Computed values

With r²SCAN, we obtain for Pb4Hg (space group R-3m, rhombohedral) a unit cell volume (hexagonal axes, Z = 3) of 452.4 Å³ and a volume per atom of 30.16 Å³.